Calculated properties

| Compound | Space group | Functional | Result |
|---|---|---|---|
| Ce$_{2}$NiSe$_{4}$ | P2$_{1}$/m | r2SCAN | conventional cell volume 333.6 Å³; number of formula units Z 2 |
| ordered SnAs$_{0.5}$P$_{0.5}$ | P4/mmm | PBE | conventional cell volume 92.87 Å³; number of atoms in the cell 4; volume per atom 23.22 Å³ |
| La$_{2}$RuAlO$_{6}$ | R$\bar{3}$ | PBEsol | conventional cell volume (hexagonal axes, Z = 3) 344.1 Å³ |
| Cs₂ThI₅Cl | I4mm | r²SCAN+rVV10 | conventional cell volume (18 atoms) 818.6 Å³ |
| Li4OI2 | I4/mmm | PBEsol | conventional cell volume (Z = 2) 250.1 Å³ |
| As$_{2}$AlNP$_{2}$ | P3m1 | PBEsol | conventional cell volume (Z = 1) 117.1 Å³; volume per atom 19.51 Å³ |
| LaY3N4 | Cmmm | PBEsol | conventional cell volume (Z = 2) 244.1 Å³ |
| orthorhombic nickel germanide | Pnma | HSE06 | conventional cell volume 105.3 Å³; number of atoms in the cell 8 |